* SiC: 4H-SiC with 1 C, 2 N and 1 P added, and 3 Si removed, structure a411e8: PBEsol energy referenced to the starting point -1.05 eV
* MgO: MgO with 1 B, 1 O and 2 H added, and 2 Mg removed, in charge state −1, structure 0a50e7: PBEsol energy referenced to the starting point -7.48 eV
* Si: silicon with 1 C, 1 F and 1 H added, and 3 Si removed, in charge state −1, structure 7b1064: PBEsol energy referenced to the starting point -1.84 eV
* TiN: the TiN(001) surface with 1 Hf, 1 N and 2 H added, structure a74be2: DFT (r2SCAN) energy referenced to the starting point -0.43 eV
* GaN: GaN with 1 F, 1 Mg and 2 H added, and 1 Ga and 1 N removed, in charge state +1, structure 4b3dda: PBEsol energy referenced to the starting point -2.01 eV
* HfO2: monoclinic HfO2 with 1 N and 1 O added, in charge state −1, structure c2ba30: PBEsol energy referenced to the starting point -0.44 eV
* SiO2: α-quartz with 1 Al and 1 H added, and 2 O and 1 Si removed, in charge state +2, structure 74e4de: DFT (r2SCAN) energy referenced to the starting point -2.14 eV